Computed values

Within r2SCAN+rVV10, Sr2Pt [C2/m] is found to have an E<sub>hull</sub> of 28 meV atom⁻¹, an atomisation energy per atom of 3.98 eV atom⁻¹, a total density of states (TDOS) at E<sub>F</sub> of 0.45 per eV per atom, a band value of the electronic specific heat coefficient of 3.18 mJ/(mol K²), a ρ of 5.86 g/cc and a formation energy E<sub>f</sub> calculated with spin–orbit coupling (SOC) of -0.605 eV atom⁻¹. orthorhombic Ga<sub>2</sub>Ba<sub>3</sub>Si<sub>3</sub> [Cmcm, No. 63] was studied in r2SCAN, where its E<sub>hull</sub> equals 98 meV atom⁻¹, its atomisation energy per atom equals 3.68 eV atom⁻¹, its total density of states (TDOS) at E<sub>F</sub> equals 0.49 per eV per atom, its band value of the electronic specific heat coefficient equals 9.12 mJ/(mol K²) and its ρ equals 4.75 g/cc. tetragonal In<sub>3</sub>ZnPd<sub>4</sub>Sr<sub>2</sub> [P-4m2, No. 115] was studied in r2SCAN, where its E<sub>hull</sub> equals 54 meV atom⁻¹, its atomisation energy per atom equals 3.51 eV atom⁻¹, its total density of states (TDOS) at E<sub>F</sub> equals 0.46 per eV per atom, its band value of the electronic specific heat coefficient equals 10.9 mJ/(mol K²) and its ρ equals 7.39 g/cc. orthorhombic Fe<sub>6</sub>Mn<sub>2</sub>CaSr<sub>7</sub>O<sub>24</sub> [Amm2, No. 38] was studied in r2SCAN+U, where its E<sub>hull</sub> equals 19 meV atom⁻¹, its total density of states (TDOS) at E<sub>F</sub> equals 0.12 per eV per atom, its band value of the electronic specific heat coefficient equals 11.2 mJ/(mol K²) and its ρ equals 5.46 g/cc.